Simulation summary

Ta3N3SeS2 (No. 162); B3LYP; cell volume: 462.2 Å³; number of formula units Z: 2
K2Ba3Hf2O5ClF5 (P4/nmm); r²SCAN+rVV10; cell volume (36 atoms): 613.8 Å³; volume per atom: 17.05 Å³
CrHfNSe2 (P-1); r²SCAN+rVV10; cell volume: 516.0 Å³; number of atoms in the cell: 30
Cr3Pt (No. 63); r2SCAN meta-GGA; cell volume: 228.5 Å³; number of formula units Z: 4; volume per atom: 14.28 Å³
BaCuCmO2(BO3) (P4bm); r²SCAN+U; cell volume: 227.2 Å³; number of atoms in the cell: 18; volume per atom: 12.62 Å³
Ta2Nb3CN4 (No. 187); DFT (PBEsol); cell volume: 107.6 Å³; number of atoms in the cell: 10
La2SeH4 (R-3m); r2SCAN meta-GGA; cell volume (hexagonal axes, Z = 3): 322.7 Å³
Cs2SnSe3 (No. 63); AM05; cell volume: 936.1 Å³; number of atoms in the cell: 24; volume per atom: 39.00 Å³
Co2Ni (No. 62); r2SCAN meta-GGA; cell volume (Z = 4): 127.2 Å³
CsIn3As2Te2 (No. 119); r²SCAN+rVV10; cell volume (16 atoms): 538.2 Å³
Ag3POSe3 (No. 8); DFT (PBEsol); cell volume: 352.7 Å³; number of atoms in the cell: 16
W2Si (No. 162); r2SCAN meta-GGA; cell volume: 158.9 Å³; number of formula units Z: 3